Computed values

NiAs-type titanium(II) telluride
functional: PBEsol
density: 7.15 g/cm³
states at Fermi level: 0.66 per eV per atom

Ba₂CoTaSe₆ [P3̄m1]
functional: r2SCAN+rVV10
density: 6.55 g/cm³
energy above competing phases: 17 meV/atom
cohesive energy: 4.75 eV/atom

TlOCl [Pmmn]
functional: r2SCAN
density: 6.44 g/cm³
energy above competing phases: 2 meV/atom

PdBrCl [I4̄]
functional: r2SCAN+rVV10
density: 5.18 g/cm³
energy above competing phases: -1 meV/atom
cohesive energy: 2.97 eV/atom

Cs₅SbS₄ [Cm]
functional: r2SCAN+rVV10
density: 3.08 g/cm³
cohesive energy: 2.97 eV/atom

ZnSn₄O₂(BO₃)₂ [P4̄]
functional: r2SCAN
density: 4.44 g/cm³
energy above competing phases: 142 meV/atom
cohesive energy: 5.01 eV/atom

HfPtSi [Pnma]
functional: r2SCAN
density: 13.89 g/cm³
cohesive energy: 6.73 eV/atom
states at Fermi level: 0.07 per eV per atom

Rh₂Sn [P6₃/mmc]
functional: r2SCAN
density: 11.35 g/cm³
energy above competing phases: 53 meV/atom
cohesive energy: 5.03 eV/atom
states at Fermi level: 0.90 per eV per atom

Na₂HfCl₆ (sodium hexachlorohafnate) [P3̄1m]
functional: r2SCAN+rVV10
density: 3.11 g/cm³
energy above competing phases: 12 meV/atom
cohesive energy: 4.05 eV/atom

Li₃Sr₂NbN₄ [C2/c]
functional: r2SCAN
density: 4.04 g/cm³
energy above competing phases: 19 meV/atom
cohesive energy: 4.41 eV/atom

FeO(OH) (iron(III) oxyhydroxide) [Imm2]
functional: r2SCAN
density: 3.26 g/cm³
energy above competing phases: 124 meV/atom
cohesive energy: 4.49 eV/atom
experiment: FeO(OH) (orthorhombic): density = 4.28 g/cm³

Tl₂SiTe₃ [P1̄]
functional: r2SCAN+rVV10
density: 6.70 g/cm³
energy above competing phases: 22 meV/atom
cohesive energy: 3.08 eV/atom

α-anhydrous magnesium sulfate
functional: r2SCAN
density: 3.02 g/cm³
energy above competing phases: -79 meV/atom
cohesive energy: 4.79 eV/atom
experiment: density = 2.96 g/cm³ (orthorhombic); MgSO4 (phase not stated): cohesive energy = 2708.1 kJ/mol (298 K)

ThPtAlGe₂ [I4mm]
functional: r2SCAN+rVV10
density: 10.26 g/cm³
energy above competing phases: 130 meV/atom
cohesive energy: 5.62 eV/atom
states at Fermi level: 0.31 per eV per atom

SrCu₄Ag [Cmmm]
functional: r2SCAN
density: 7.41 g/cm³
energy above competing phases: 33 meV/atom
cohesive energy: 3.44 eV/atom
states at Fermi level: 0.41 per eV per atom

BaPtGe₂ [Cmcm]
functional: r2SCAN
density: 8.47 g/cm³
energy above competing phases: 39 meV/atom
cohesive energy: 4.64 eV/atom
states at Fermi level: 0.52 per eV per atom